According to PBEsol+DMFT, the Fe-Co-Ni compound FeCo2Ni2 in R3m ((0001) in-plane biaxial strain of +1.5%, no out-of-plane cell relaxation) has a largest lasting moment of a d shell in the paramagnet of 1.732 μB, a largest instantaneous moment of a d shell of 2.359 μB and a mass enhancement of the quasiparticles of 2.675. At the r2SCAN+D4 level, B1 sodium iodide shows an elastic constant C33 of 37.8 GPa, an elastic constant C44 of 8.3 GPa and an elastic constant C66 of 8.3 GPa. Measurements on it find a C44 of 7.36 GPa (rocksalt). At the r²SCAN level, the Ru-Fe-Ga compound Ru4FeGa5 in P4/mmm shows a density of states within about 0.2 eV of the Fermi level of 0.684 states/eV per atom and a largest spin moment on one atom of 2.413 μB. At the HSE03+SOC level, the (110) facet of Ta-W-Mo compound TaW2Mo in Fm-3m (4.5 Å thin film) shows a work function of 4.60 eV. According to r²SCAN, Sr2Zn3In4Al in P-4m2 has a resistivity times mean free path along worst axis of 26.1 ×10⁻¹⁶ Ω m². According to r2SCAN+rVV10, C16H14O2 in P21212 has an electron mass (along c) of 3.4 m_e, an electron mass (along a) of 3.5 m_e and an electron mass (along b) of 5.1 m_e. At the r2SCAN+rVV10 level, MgMn3Te4 in P-4m2 shows a mean electron effective mass of 1.90 electron masses. At the r²SCAN level, the zirconium ruthenium platinum antimonide Zr2RuPtSb2 in I-42d shows a rms displacement at 298 K (Sb, c) of 0.064 Å and a rms displacement at 298 K (Sb, perpendicular to c) of 0.064 Å. At the r²SCAN level, the Sc-Zn-Ga compound ScZn2Ga in Cmcm shows a nearest neighbours (Zn–Zn) of 2.39 Å, a nearest neighbours (Zn–Ga) of 2.44 Å and a nearest neighbours (Sc–Ga) of 2.89 Å. According to r2SCAN+rVV10, the thallium manganese scandium telluride TlMnScTe3 in Cmcm has a mean electron effective mass of 2.00 electron masses. According to HSE06, the scandium titanium oxide Sc4Ti3O12 in P1 has a calculated least direct gap of 4.68 eV and a calculated band gap with spin-orbit coupling of 4.56 eV. According to r2SCAN+SOC, the V-Co-Ru-Rh compound VCoRuRh in Pmmm has an orbital moments (spins along b, Co) of 0.063 μB and an orbital moments (spins along a, Co) of 0.052 μB. At the optPBE-vdW level, Pb2CdSnTe4 in P4mm shows a volume of 33.8 Å³ per atom. According to r2SCAN+rVV10, amorphous Si81Ca19 oxide (remark: a learned potential made the glass; the cells have voids) has a density of 2.44 g/cm³. According to r²SCAN, Ba2Ag5Al4Ge in Amm2 has a mean Bader basin volume (Ba) of 28.5 Å³, a mean Bader basin volume (Ag) of 26.5 Å³, a mean Bader basin volume (Al) of 12.8 Å³ and a mean Bader basin volume (Ge) of 25.9 Å³. At the r²SCAN level, the Sc-Zr-Bi compound Sc3ZrBi2 in P-4m2 shows a nearest neighbours (Sc–Bi) of 3.00 Å and a nearest neighbours (Sc–Zr) of 3.03 Å. At the HSE06 level, the titanium hafnium molybdenum carbide Ti2HfMoC4 in C2/m ((001) in-plane biaxial strain of +1.5%, no out-of-plane cell relaxation) shows a calculated band gap of 0.00 eV. At the r²SCAN level, the calcium zinc arsenide Ca2Zn2As3 in C2/m shows an elastic constant (C44) of 44.7 GPa, an elastic constant (C55) of 39.9 GPa, an elastic constant (C66) of 25.4 GPa, an elastic constant (C15) of -5.7 GPa, an elastic constant (C25) of 2.8 GPa and an elastic constant (C35) of -9.8 GPa. At the r²SCAN level, the strontium copper silicide SrCu4Si2 in Cmmm shows an interband ε2 (3 eV) of 9.4 and an interband ε2 (5 eV) of 6.9. At the r2SCAN+U+rVV10 level, the potassium lithium manganese bromide K2LiMnBr5 in Cmc21 shows a net magnetic moment of 0.00 μB per atom. According to r2SCAN+SOC, the cesium gold hydride CsAuH4 in C2/c has a valence spin splitting of 0.00 meV, a valence spin splitting coefficient α of 0.00 eV Å, a conduction spin splitting of 0.00 meV and a conduction spin splitting coefficient α of 0.00 eV Å. According to r2SCAN+rVV10 shifted to the HSE06 gap, CuTaF6 in C2/m has a refractive index at long wavelengths of 1.67, an electronic permittivity of 2.80, a refractive index at 589 nm of 1.73, a birefringence at long wavelengths of 0.155, a birefringence at 589 nm of 0.222 and a Abbe number of 14. At the M05-2X level, a neutral selenium-on-lead antisite (site 4 of 4) in ordered PbS0.625Se0.375 in P-1 (32-atom simulation cell) shows a calculated widest gap near the Fermi level of 2.826 eV and a calculated gap between filled and empty levels of 2.826 eV. According to HSE06, NaCd(CO3)2 in C2/c has a calculated gap of one spin of 5.87 eV.